Simulation summary

B3 Ca4 Lu1 O10 [Cm, monoclinic], (010) face / band alignment (HSE06, as a correction to r²SCAN) (remark: from the mean of two faces 0.8 eV apart; a learned potential puts a cut that couldn't be used 0.33 J/m² lower) / ΔEc relative to GaN (HSE06) 2.40 eV / valence-band discontinuity ΔEv seen by holes from GaN (HSE06 hybrid functional) 0.63 eV / HSE06 barrier min(Φe, Φh) for injection from GaN at the most stable surface 0.63 eV